Calculated properties

V₂CuGa (Ama2, No. 40)
functional: r2SCAN-L
remark: doubtful
density of electronic states g(E) within roughly 0.2 eV on either side of the Fermi level: 0.909 states/eV per atom

a-Ge₂Sb₂Se₅
functional: r2SCAN+rVV10
remark: a learned potential made the glass
harmonic lattice specific heat CV at 100 K: 0.207 kJ/(kg K)
harmonic lattice specific heat CV at 150 K: 0.243 kJ/(kg K)
harmonic lattice specific heat CV at 200 K: 0.260 kJ/(kg K)
harmonic lattice specific heat CV at 250 K: 0.269 kJ/(kg K)
harmonic lattice specific heat CV at room temperature: 0.274 kJ/(kg K)
harmonic lattice specific heat CV at 400 K: 0.279 kJ/(kg K)

TbYAg₂Se₄ (Cmm2, No. 35)
functional: HSE
remark: 4f levels left out
calculated direct gap Eg^dir: 1.82 eV

Cr₄B (P4/mcc, No. 124)
functional: r²SCAN
density: 5.79 g/cm^3
ΔE vs. competing phases: 441 meV per atom
cohesive energy: 3.76 eV atom⁻¹
D(EF): 0.36 per eV per atom
measured: Cr4B (Fddd): density = 6.24 g/cm³ (X-ray)

β-TeO₃(0001) with a hexagonal Sc₂O₂S(0001) overlayer
functional: r2SCAN+rVV10
ideal work of separation (W_sep): 2.02 J/m2
shortest nearest-neighbor distance across the interface: 1.95 Å
interface dipole barrier: -3.24 eV

Rb₂HgGa₂Cl₆ (P1̄, No. 2)
functional: r2SCAN+rVV10
⟨V_Bader⟩(Rb): 29.1 Å³
⟨V_Bader⟩(Hg): 42.0 Å³
⟨V_Bader⟩(Ga): 15.7 Å³
⟨V_Bader⟩(Cl): 33.9 Å³

ordered Ga₀.₇₅Al₀.₂₅N (Pm, No. 6), C_N, 1a (0.88, 0, 0.67)
functional: r2SCAN with HSE06 band edges
full width at half maximum of the emission band at room temperature for electron capture at charge 0: 0.39 eV

SrMg2Zn2Ge2 (R-3m)
functional: r²SCAN
unscreened plasma frequency: 3.57 eV
rms band velocity at the Fermi level: 7.27 ×10⁵ m/s
resistivity–mean free path product (ρλ): 30.4 ×10⁻¹⁶ Ω m²
plasma frequency along the direction where it is lowest: 2.68 eV
largest intraband plasma frequency: 3.94 eV
product of resistivity and electron mean free path along the most favourable axis: 26.2 ×10⁻¹⁶ Ω m²

SrBSe3 (P21/c)
functional: r2SCAN+rVV10
average net Bader charge per Sr atom: 1.54 e
average net Bader charge per B atom: 0.87 e
average net Bader charge per Se atom: -0.80 e

YAg/Ge(111) stack
functional: r²SCAN
interfacial energy per unit area (γ_int): -0.98 J/m2

V₅Fe₆Al (Immm, No. 71)
functional: r²SCAN
average net Bader charge per V atom: 0.84 e
average net Bader charge per Fe atom: -0.91 e
average net Bader charge per Al atom: 1.28 e

R-3m SrSn2As2(0001) on Pnma PtSi(101)
functional: r2SCAN+rVV10
ideal work of separation (W_sep): 1.39 J/m2
shortest nearest-neighbor distance across the interface: 2.64 Å
work function difference (SrSn₂As₂ minus PtSi): -1.41 eV

Ta₂Nb₅Pt (I4/mmm, No. 139)
functional: r²SCAN
remark: metallic, and in good metals electrons carry most of the heat
B/G: 2.73
longitudinal wave speed cL: 5.00 km s⁻¹
transverse elastic wave velocity vt: 2.48 km s⁻¹
mean sound velocity vm: 2.78 km s⁻¹
Debye temperature: 319 K
glass limit of κ_lat: 0.82 W/m·K

CuIn₅Se₈ (F4̄3m, No. 216)
functional: r2SCAN+rVV10
dNN(Cu–Se): 2.45 Å
dNN(In–Se): 2.61 Å

AgMnO₃ (P4/mbm, No. 127)
functional: r2SCAN+U
net magnetization: 0.00 μ_B/atom

SrCuO₄ (P1̄, No. 2)
functional: SevenNet-0 (machine-learned potential)
bulk elastic modulus: 48 GPa

ordered Cs₀.₅Rb₀.₅AsS₂ (C2, No. 5)
functional: r2SCAN+rVV10
energy above the convex hull: 60 meV per atom
cohesive energy: 3.25 eV atom⁻¹
density: 3.19 g/cm^3

MnCuAu₄ (C2/m, No. 12)
functional: r²SCAN
magnitude of the Cu quadrupole coupling constant: 6.14 MHz
frequency of the uppermost Cu NQR line: 3.16 MHz

Y₃Zn₈ (Immm, No. 71)
functional: r²SCAN
400–700 nm absorption cross section per volume of a sphere in water in the small-particle limit: 27 μm²/μm³
700–1350 nm absorption cross section per volume of a sphere in water in the small-particle limit: 4.6 μm²/μm³

orthorhombic NiSi (Pnma, No. 62), La in dilute solid solution
functional: r²SCAN
remark: it replaces Si; with a chemical potential of -0.31 eV for the replaced atom
E_sol relative to the pure solute element: 2.16 eV

Ag₄Au₃Zn (P4/mmm, No. 123)
functional: r2SCAN, from the Fermi surface
average unscreened plasma frequency: 7.52 eV

MgAg₂Cu (I4/mmm, No. 139), -1.2% (110) biaxial strain
functional: LDA (VWN)
density of electronic states g(E) within roughly 0.2 eV on either side of the Fermi level: 0.296 states/eV per atom
Fermi velocity averaged over the Fermi surface: 12.07 10⁵ m/s

Mg₆TeS₄Se (Cm, No. 8)
functional: GGA-PBEsol
lowest zone-centre optic mode frequency (negative when imaginary): 62.37 cm-1
direction-averaged optical dielectric constant: 4.596
direction-averaged n(0): 2.144

α-Rh₂As
functional: PBEsol+DMFT at 600 K with a fixed double counting, paramagnetic
gap in the paramagnetic DMFT spectral function: 0.0 eV
m*/m_band (DMFT): 1.14
Sommerfeld constant per formula unit calculated within DMFT: 2.8 mJ/(mol K²)
highest DMFT-calculated instantaneous local moment along the quantization axis: 1.21 μ_B
max. long-lived local moment mz (DMFT, PM phase): 0.04 μ_B

TaWAu, (100) film, about 8 Å thick, with Ag for the outermost Au
functional: GGA-PBEsol
mean nearest-neighbor separation: 2.719 Å
distance between the outermost atomic planes: 7.082 Å
nearest-neighbor distance between a substituted site and the rest of the film: 2.809 Å

amorphous zinc gallium oxide (Zn₀.₆₂Ga₀.₃₈O₁.₁₉)
functional: r²SCAN
remark: a learned potential made the glass
DC dielectric constant: 12.368

C₁₆H₁₄ (P2₁, No. 4)
functional: r²SCAN
r²SCAN energy gap without spin-orbit interaction: 3.11 eV

C9H13Ga (P-1)
functional: r2SCAN+rVV10
formation energy from the elements: -0.06 eV atom⁻¹

pyroxene CaZnGe₂O₆
functional: r2SCAN with HSE06 band edges
p-type pinning level above the valence band edge: 1.78 eV
n-type pinning energy below the conduction band minimum: 0.21 eV

amorphous Si76P16B8 oxide
functional: r2SCAN+rVV10
remark: a learned potential made the glass
density: 2.245 g/cm^3
Young's modulus E: 53.639 GPa
⟨CN_cation⟩: 3.944
bond length (mean): 1.593 Å
ΔEf: -2.795 eV atom⁻¹

Hf2CoAl8 (P4/mmm)
functional: r²SCAN
bulk elastic modulus: 120 GPa

InBi (P4/nmm, No. 129)
functional: HSE06 + SOC
Seebeck coefficient at zero doping and T = 300 K: 35 μV/K
Seebeck coefficient at zero doping and T = 600 K: 44 μV/K
Seebeck coefficient at zero doping and T = 900 K: 43 μV/K